DFT results

## δ-NbN (100) contact on NaCl (100)
r2SCAN+rVV10 with HSE06 band edges results
remark: this method failed a lab check: a barrier's change between two metals on one substrate
n-type Schottky barrier height: 1.71 eV
p-type Schottky barrier height: 4.97 eV

## Ga2AgHf (P4/mmm)
hybrid DFT (HSE06) results
enthalpy of formation: -0.32 eV/atom

## KH (Fm-3m), Sr on K's site
r2SCAN with HSE06 band edges results
(0/+) level relative to the valence band maximum: 4.28 eV
(0/+) level's depth below the conduction band minimum: 0.22 eV

## MgBa2Si2O7 (C2/c), vacancy on the magnesium sublattice
DD-RSH-CAM results
(2−/−) level relative to the valence band maximum: 3.58 eV
(2−/−) level's depth below the conduction band minimum: 4.88 eV

## KTa0.5Sb0.5O3/PbZr0.5Ti0.5O3 on KNbO3(001)
a dielectric-dependent hybrid + spin-orbit coupling results
remark: this method failed a lab check: barrier for electrons
CBO (second layer relative to the first layer): -0.368 eV

## ZnInGaSe3S (P1)
hybrid DFT (HSE06) results
calculated direct band gap: 2.41 eV
calculated band gap in the presence of spin-orbit coupling: 2.31 eV

## CuTi2ZrN (P4/mmm)
HSEsol+SOC results
N(E) within ~0.2 eV of EF: 0.409 states/eV per atom

## SrMnB2O5 (Pbca)
r2SCAN+U results
a-axis hole mass mh,a: 2.9 mₑ
mh* along b: 22 mₑ

## V5Cr (Cmmm)
DFT (r2SCAN) results
zz component of the Cr electric-field-gradient tensor in its principal axis system: 0.51 ×10²¹ V/m²
Cr-site field-gradient asymmetry parameter: 0.17
Cr quadrupolar coupling magnitude: 1.86 MHz
highest zero-field quadrupole resonance frequency of the Cr nuclei: 0.932 MHz

## AlSc2B6 (Pbam)
DFT (r2SCAN) results
shortest B–B bond length: 1.69 Å
first-neighbor distance r(Al–B): 2.27 Å
first-neighbor distance r(Sc–B): 2.46 Å

## CuSb2 (P-3m1)
r2SCAN+rVV10 results
imaginary part of the interband dielectric function at 3 eV: 9.5
imaginary part of the interband dielectric function at 5 eV: 4.3

## ordered Mg0.5Cd0.5Se0.75Te0.25 (C2)
HSEsol results
calculated smallest valence-to-conduction band gap at the same k-point: 2.215 eV